Calculated properties

Crystal, Functional, Remark, Result
BL WFeCl5, r2SCAN+rVV10, this method failed a lab check: normal stiffness, layer-breathing force constant per unit area (K_z) 51.7 GPa/nm
WS2 bilayer (space group No. 160), r2SCAN+rVV10, -, layer-breathing force constant per unit area (K_z) 67.6 GPa/nm; interlayer shear force constant per unit area 23.0 GPa/nm; vdW gap between facing atomic planes 3.13 Å
bilayer HfTe2, r2SCAN+rVV10, -, layer-breathing force constant per unit area (K_z) 52.5 GPa/nm; interlayer shear force constant per unit area 19.5 GPa/nm; vdW gap between facing atomic planes 3.288 Å
BL SnO, r2SCAN+rVV10, this method failed a lab check: normal stiffness, layer-breathing force constant per unit area (K_z) 84.5 GPa/nm